{"compound": "rhombohedral Sc2SbS", "space_group": "R-3m, No. 166", "method": "SCAN", "cell volume V (hexagonal axes, Z = 3) [Å³]": 253.4, "volume per atom [Å³]": 21.11}
{"compound": "MnAlN2", "space_group": "I-42d", "method": "r2SCAN", "unit cell volume (16 atoms) [Å³]": 174.6}
{"compound": "wurtzite Si0.5Ge0.5", "space_group": "P6_3mc, No. 186", "method": "SevenNet-l3i5 (machine-learned potential)", "cell volume (4 atoms) [Å³]": 87.68, "volume per atom [Å³]": 21.92}
{"compound": "trigonal TiP2O6F2", "space_group": "P-3m1, No. 164", "method": "SevenNet-0+D3(BJ) (machine-learned potential)", "conventional cell volume [Å³]": 144.2, "number of atoms in the cell": 11}
{"compound": "tetragonal Ag2Cu2Al intermetallic", "space_group": "I4mm, No. 107", "method": "PET-OMAD-S (machine-learned potential)", "unit cell volume [Å³]": 141.1, "number of formula units Z": 2, "volume per atom [Å³]": 14.11}
{"compound": "rhombohedral CoNi2AuAl4 intermetallic", "space_group": "R-3m, No. 166", "method": "r2SCAN", "cell volume V (hexagonal axes) [Å³]": 307.9, "number of formula units Z": 3, "volume per atom [Å³]": 12.83}
{"compound": "NaLi2In3Se3S3", "space_group": "Cm", "method": "r2SCAN+rVV10", "conventional cell volume (Z = 2) [Å³]": 497.0}
{"compound": "monoclinic GaInO3 (gallium indium oxide)", "space_group": "P2/m, No. 10", "method": "r2SCAN", "cell volume [Å³]": 167.6, "number of atoms in the cell": 10}